Computed values

MgVO2 (space group C2/m), neutral Li interstitial, 32-atom cell
functional: optPBE-vdW
remark: doubtful
total spin magnetic moment of the cell: 0.270 μB
largest local spin magnetic moment μ_spin: 2.209 μB

Co-Pt-Ni compound CoPt₂Ni₂ (space group #160), neutral platinum-site vacancy (VPt) (next to 3 Ni and 9 Pt), calculated in a cell of 35 atoms
functional: HSE
remark: doubtful: the cells may be in different spin or electronic states, so their differences needn't come from the stated change
total spin magnetic moment of the cell: 30.76 μB
largest local spin magnetic moment μ_spin: 2.266 μB

CoPbO₆At (space group #149), neutral interstitial fluorine atom (Fᵢ), calculated in a cell of 27 atoms
functional: PBEsol+U
total spin magnetic moment of the cell: 0.995 μB
largest local spin magnetic moment μ_spin: 0.151 μB

francium cadmium telluride Fr₂CdTe₂ (space group #72), indium dopant on a cadmium site (InCd), on 1 of 6 sublattice sites
functional: r²SCAN
total spin magnetic moment of the cell: 1 μB
largest local spin magnetic moment μ_spin: 0.203 μB

Ba8AgAs5 (space group I-4), Ge substituting for As (site 1 of 2), 5% Ge
functional: GGA-PBEsol
total spin magnetic moment of the cell: 1 μB

rock-salt RbBr (space group Fm-3m), O substituting for Br, 1 in 16
functional: r²SCAN
total spin magnetic moment of the cell: 0.999 μB
largest local spin magnetic moment μ_spin: 0.789 μB

alpha-Zn₃BPO₇, iron dopant on a zinc site (FeZn) (site 1 of 3), on 1 of 12 sublattice sites
functional: GGA-PBEsol
total spin magnetic moment of the cell: 4 μB
largest local spin magnetic moment μ_spin: 3.391 μB

SrH₂S₂ (space group #164), neutral hydrogen-site vacancy (VH), calculated in a cell of 45 atoms
functional: SCAN+rVV10
total spin magnetic moment of the cell: 0.999 μB

NiBF₅ (space group #15), chlorine dopant on a fluorine site (ClF) (site 1 of 3), on 1 of 20 sublattice sites
functional: r²SCAN+rVV10
remark: not the ground state; doubtful: the cell isn't fully relaxed
total spin magnetic moment of the cell: 8 μB
largest local spin magnetic moment μ_spin: 1.768 μB

ordered Ba₀.₅Sr₀.₅Al₂O₄ (space group #44), hydrogen dopant on an oxygen site (HO) (site 2 of 3), with 6.25% hydrogen
functional: r²SCAN
total spin magnetic moment of the cell: 1 μB
largest local spin magnetic moment μ_spin: 0.065 μB